DFT results

HSE06 with spin-orbit coupling where it matters, at 300 K run on GaGeSe in No. 186 finished: density-of-states mass of the electrons in HSE06 = 0.12 mₑ